First-principles data

DFT (r2SCAN) predicts that ScHf3Zr2N6 (space group C2/m) has a visible light transmittance of a 10 nm film of 65 %, a width of the hyperbolic region of 0.00 eV and a ⟨ε2^inter⟩ (800–2500 nm) of 37.
DFT (r2SCAN) predicts that Ni3Cu (space group Cmmm) has a visible light transmittance of a 10 nm film of 23 %, a width of the hyperbolic region of 0.00 eV and a ⟨ε2^inter⟩ (800–2500 nm) of 34.
DFT (r2SCAN) predicts that Ba2BiO4 (space group I4/mmm) has a visible light transmittance of a 10 nm film of 95 %, a width of the hyperbolic region of 1.25 eV and a ⟨ε2^inter⟩ (800–2500 nm) of 0.00.
DFT (r2SCAN) gives Hf3Zr2NbN6 (space group C2/m) a visible light transmittance of a 10 nm film of 42 %, a width of the hyperbolic region of 0.00 eV and a ⟨ε2^inter⟩ (800–2500 nm) of 63.
DFT (r2SCAN) gives Y4TaN5 (space group I4) a visible light transmittance of a 10 nm film of 87 %, a width of the hyperbolic region of 0.00 eV and a ⟨ε2^inter⟩ (800–2500 nm) of 10.
DFT (r2SCAN) gives AgSnSe2 (space group R-3m) a visible light transmittance of a 10 nm film of 30 %, a width of the hyperbolic region of 0.00 eV and a ⟨ε2^inter⟩ (800–2500 nm) of 1.2.
DFT (r2SCAN) gives Sr2SbO2Se2 (space group C2/m) a visible light transmittance of a 10 nm film of 62 %, a width of the hyperbolic region of 0.78 eV and a ⟨ε2^inter⟩ (800–2500 nm) of 0.00.